| formula | space group | functional | remark | formation energy [eV atom⁻¹] | experiment |
|---|---|---|---|---|---|
| In2Si | Cmcm | DFT-r2SCAN | - | 0.16 | - |
| Ga2Fr2Sb2O7 | P-3m1 | DFT-r2SCAN | - | -1.81 | - |
| Al2BiSe5 | C2/c | r²SCAN+rVV10 | - | -0.69 | - |
| Ni2TiAl | Fm-3m | DFT-PBE | - | -0.63 | - |
| CaB6 | Pm-3m | optB88-vdW | - | -0.45 | formation enthalpy -28.6 kcal/mol (298 K) |
| ZnPd2 | P-3m1 | DFT-r2SCAN | - | -0.45 | - |
| NiCoRuV | Pmmm | DFT-r2SCAN | doubtful | -0.18 | - |
| ZrCu2GeO6 | P-1 | DFT-r2SCAN | - | -1.90 | - |
| Cs2CaGeI6 | P4/mmm | r²SCAN+rVV10 | - | -1.36 | - |
| marcasite-type osmium diphosphide | Pnnm | DFT-r2SCAN | - | -0.61 | formation enthalpy -31.5 kcal/mol (298 K) |
| Y4RuAl | C2/c | DFT-r2SCAN | - | -0.31 | - |
| ordered NiSe0.5S0.5 | P3m1 | DFT-r2SCAN | - | -0.31 | - |
| SnCoFeCr | F-43m | DFT-PBEsol | - | 0.11 | - |
| SnHfBaTe5 | I4/mmm | DFT-r2SCAN | - | -0.74 | - |
| BaAg2Te2 | P-3m1 | DFT-PBEsol | - | -0.74 | - |
| LiLa2O3H | Immm | r²SCAN+rVV10 | doubtful: it includes the strain energy of another functional's geometry | -2.90 | - |